Computed values

Ag2ZnGeS4 (I-42m) by r2SCAN meta-GGA => net moment 0.00 μB/atom
tetragonal Cu1 K1 Te2 Zn1 (I-4m2, tetragonal) by r2SCAN meta-GGA => density 5.15 g/cm³, energy above competing phases 37 meV/atom, cohesive energy 2.78 eV/atom; vs observed: Cu1 K1 Te2 Zn1 (tetragonal, I4/mmm): density = 5.172 g/cm³ (calculated from X-ray cell)
Pb4TeSe3 (Pm-3m) by GFN1-xTB (tight binding) => energy of mixing from PbSe and PbTe in the Fm-3m structure 33.23 meV/atom
K5AgAs2 (P63/mmc) by r2SCAN+rVV10 => energy of formation -0.47 eV/atom
trigonal Hf1 S1 Se1 (P3m1, trigonal), freestanding sheet, 2-layer stack by DFT (PBE) (remark: doubtful: it includes the strain energy of another functional's geometry) => cleavage energy -0.02 J/m2
monoclinic K2 N2 O8 Ti5 (C2/m, monoclinic) by r2SCAN meta-GGA => volume 12.4 Å³/atom
monoclinic Al4 Ti3 W9 (C2, monoclinic), ε<sub>biax</sub> = +1.6% in the (001) plane by DFT (PBEsol) => density of states within about 0.4 eV of the Fermi level 0.730 states/eV per atom
hexagonal Nb1 S2 (P6<sub>3</sub>mc, hexagonal), freestanding sheet, 1 layer thick by PBE+D3(BJ) => cleavage energy 0.56 J/m2
Ti5CoGa4 (P4/mmm) by r2SCAN meta-GGA => root-mean-square Fermi velocity 3.37 10⁵ m/s, ratio of the highest to the lowest plasma frequency 1.79
thortveitite-type Mg2As2O7 (C2/m) by HSE06 hybrid DFT => theoretical band gap 5.56 eV
cubic Be1 Ni1 Si1 (F-43m, cubic) by r2SCAN meta-GGA => share of sunlight that a flat surface absorbs 20 %, plasmonic quality −ε1/ε2 at 633 nm 3.11, reflectance at 633 nm 85 %, transmittance of daylight through a film 10 nm thick 50 %, contrast of the reflectance between polarisations at 633 nm 0 points, ratio of the second-greatest to the greatest of the three principal plasma energies 1
orthorhombic Cu2 Nb1 Ti1 (Pmmm, orthorhombic) by revPBE => volume 14.9 Å³/atom
Cs2PbF6 (P-3m1) by G0W0 from HSE06 => least direct gap by G0W0 from HSE06 8.04 eV, excess of the least direct gap over the band gap by G0W0 from HSE06 0.00 eV
tetragonal Ag1 Li2 Mn1 P2 (I-42d, tetragonal), double counting: fixed, kelvin: 600 by PBEsol+DMFT at 600 K with a fixed double counting, paramagnetic => paramagnet's gap by DMFT 0.0 eV, paramagnet's largest lasting local moment along one axis by DMFT 3.6 μB, largest instantaneous local moment along one axis by DMFT 3.74 μB
hexagonal Al1 C2 Sb1 Ti4 (P-6m2, hexagonal), Ge<sub>Al</sub>, substituted fraction x = 1/4 by DFT (PBE) (remark: doubtful: it includes the strain energy of another functional's geometry) => substitution energy -0.44 eV
SrIn2O4 (Pnma) by r2SCAN meta-GGA => theoretical least direct gap 2.64 eV; vs observed: band gap = 3.6 eV (tunnel structure)